| formula | space group | system | functional | remark | result |
|---|---|---|---|---|---|
| Fe5IrAl6 | Cmmm | - | DFT (r2SCAN) | - | log moment slope with log volume 1.32; hydrostatic bulk modulus 151 GPa |
| Al₅Ir₆Mg | Immm, #71 | - | DFT (r2SCAN) | - | colour CIELAB (L*) 73; colour CIELAB (a*) 1; colour CIELAB (b*) 4; colour CIELAB (C*) 4 |
| Sr5LaAg6 | Immm | - | DFT (r2SCAN) | - | width of hyperbolic range 0.00 eV; mean interband ε2 from 800 to 2500 nm 14 |
| MnCo₂Se₄ | Fd3̄m, #227 | - | r2SCAN + SOC | - | orbital moments (spins along a, Mn) 0.016 μB; orbital moments (spins along a, Se) 0.002 μB |
| V₂PuSrO₈ | I4̄m2, #119 | - | DFT (r2SCAN) | - | electron density of states mass 5.5 m_e; effective density of conduction states at 300 K 3.3e+20 per cm³; distance to the next conduction band of its spin 0.04 eV; distance to the conduction bottom of the other spin 0.97 eV; hole mass 8.8 m_e; hole density of states mass 9.4 m_e |
| VCa₂O₄ | I4̄2d, #122 | nonmagnetic calculation | SCAN+rVV10 | - | energy relative to the ferromagnetic start 474.0 meV per V atom |
| RhAcSbO | P4/nmm, #129 | - | DFT (r2SCAN) | - | spin polarisation of current 26 % |
| Cs₃B₆H₁₂S₄Br | P6₃mc, #186 | - | DFT (r2SCAN) | - | electron mass (in the ab plane) 2.0 m_e; electron mass (along c) 1.9 m_e |
| Ir₂CrScSb₂ | Pmn2₁, #31 | - | DFT (r2SCAN) | - | energy of formation -0.6 eV/atom |
| Al₅₀N₅₀ glass | - | Fe substitutional on Al | hybrid DFT (HSE06) | this method failed its lab check in oxides; a learned potential made the glass | standard deviation over sites of the transition level above valence band (0/-1) 0.61 eV |
| SrMnIrAs2 | F222 | -1.6% uniaxial strain along [001] | optPBE-vdW | - | net moment 0.0 μB/atom |
| C22H18O8Zn | C2 | - | r2SCAN+rVV10 | - | mean Bader charge (Zn) 1.40 e; mean Bader charge (H) 0.26 e; mean Bader charge (C) 0.18 e; mean Bader charge (O) -1.26 e |